Simulation summary

monoclinic Mo2WIr3AlGe2 in Pm by DFT-HSE06 → theoretical band gap 0.0 eV
orthorhombic CuInZrTe3 in Cmcm by r2SCAN+rVV10 → small-sphere absorption in water over the 400–700 nm range 12 μm²/μm³, small-sphere absorption in water over the 700–1350 nm range 2.6 μm²/μm³
tetragonal Ba2NiSbN in P4/mmm by r2SCAN+rVV10 → minimum nickel–nitrogen bond distance d_min 1.76 angstrom, minimum barium–nitrogen bond distance d_min 3.01 angstrom, minimum barium–antimony bond distance d_min 3.49 angstrom
orthorhombic BaCa2Hg4 in Immm by DFT-r2SCAN → theoretical density 8.141 g/cm^3, mean nearest-neighbor separation 3.136 angstrom, a-axis length 4.005 angstrom, unit-cell edge length b 4.983 angstrom, c-axis length 20.85 angstrom, mean bond length between the Ca site and its 7 nearest neighbours 3.245 angstrom
TaMnRuAl in P4mm by DFT-r2SCAN → formation energy from the elements -0.4 eV atom⁻¹
orthorhombic SrIn2Se4 in Cccm, temp. 300 K by r2SCAN+rVV10 → lattice thermal conductivity 1.8 W/m-K, phonon thermal conductivity of the isotopically pure crystal 1.8 W/m-K, lattice thermal conductivity including grain-boundary scattering (100 nm grains) 1.3 W/m-K, lattice thermal diffusivity (D_lat) 1.3 mm²/s, volumetric heat capacity at constant volume 1.37 MJ/(m³ K), heat-capacity-weighted mean anharmonic linewidth relative to frequency (%) 1.9
InAlP2 in I-42d, -1.5% biaxial strain in the (001) plane by LAK → ΔE vs. the undeformed cell 4.197 meV atom⁻¹, average in-plane normal stress (+ tensile, − compressive) -1.842 GPa
monoclinic LaY3Lu2N6 in C2 by PET-MAD-S 1.6 (machine-learned potential) → θD^el 513.9 K